According to r²SCAN, the yttrium niobium carbide YNbC2 (Pnma, #62) has an ε″ (interband, 0.5 eV) of 29, an ε″ (interband, 0.75 eV) of 21, an ε″ (interband, 1 eV) of 18, an ε″ (interband, 1.25 eV) of 19, an ε″ (interband, 1.5 eV) of 16 and an ε″ (interband, 2 eV) of 16.
According to r²SCAN, ZrNiPd2 intermetallic (P4/mmm, #123) has an ε″ (interband, 3 eV) of 28 and an ε″ (interband, 5 eV) of 9.6.